First-principles data

PET-OMAD-S (machine-learned potential) run on SnSi5C6 [R3] finished: unit cell volume (hexagonal axes) = 402.0 Å³, number of formula units Z = 3
PET-OMat-S (machine-learned potential) run on Al4NP2As [P-4m2] finished: unit cell volume (8 atoms) = 145.8 Å³
DFT-PBEsol run on Ca4SiGe [P4/mmm] finished: unit cell volume = 179.9 Å³, number of formula units Z = 1, volume per atom = 29.98 Å³
Stillinger-Weber (force field) run on Cd3ZnTe4 [I-42m] finished: unit cell volume = 520.1 Å³, number of atoms in the cell = 16, volume per atom = 32.51 Å³